Calculated properties

With DFT-PBEsol, we obtain for Hg2MgSe2Te [I-4m2] a volume of the unit cell of 356.0 Å³ and a number of atoms in the cell of 12.

With LAK, we obtain for CaY2CrO6 [R-3] a volume of the unit cell (hexagonal axes) of 389.5 Å³ and a number of atoms in the cell of 30.

Calculations on K3BaY3Te7 [P3m1] with DFT-r2SCAN yield a volume of the unit cell of 520.7 Å³ and a number of atoms in the cell of 14.

With SevenNet-0 (machine-learned potential), we obtain for LiRuO3 [P2_1/m] a volume of the unit cell (Z = 2) of 124.1 Å³.

Calculations on Ni2FeTaO6 [R3] with r2SCAN+U yield a volume of the unit cell (hexagonal axes) of 314.1 Å³ and a number of formula units Z of 3.

Calculations on Ta4Mn [R-3m] with DFT-r2SCAN yield a volume of the unit cell (hexagonal axes) of 247.0 Å³ and a number of atoms in the cell of 15.

Calculations on GaAlAs2 [Pmn2_1] with DFT-PBEsol yield a volume of the unit cell of 182.6 Å³ and a number of formula units Z of 2.

With DFT-PBEsol, we obtain for CuAl2PSe2 [I-4m2] a volume of the unit cell (Z = 2) of 251.9 Å³ and a volume per atom of 20.99 Å³.

Calculations on Ca2Pt4Sn3Bi [P-4m2] with DFT-r2SCAN yield a volume of the unit cell (10 atoms) of 231.4 Å³ and a volume per atom of 23.14 Å³.

Calculations on defect chalcopyrite zinc aluminum selenide with DFT-PBE yield a volume of the unit cell (Z = 2) of 347.6 Å³.

Calculations on NaKCl2 [P4/mmm] with RPBE yield a volume of the unit cell of 123.3 Å³ and a number of formula units Z of 1.

Calculations on CoPtF6 [R-3] with r2SCAN+U yield a volume of the unit cell (hexagonal axes) of 295.9 Å³, a number of atoms in the cell of 24 and a volume per atom of 12.33 Å³.